HSE gives Li3Cr2PuS6 (C2/m) a calculated direct gap Eg^dir of 1.88 eV.
r²SCAN gives LaRh6Bi4 (P-6m2) (remark: metallic, and in good metals electrons carry most of the heat) a B/G of 4.92, a vl of 3.83 km s⁻¹, a shear-wave speed cs of 1.53 km s⁻¹, a mean sound velocity vm of 1.73 km s⁻¹, a TD of 190 K and a minimum lattice thermal conductivity κ_min of 0.52 W/(m K).